Simulation summary

r²SCAN+U run on SrCuV2O7 (Pnma) finished: conventional cell volume = 586.1 Å³, number of formula units Z = 4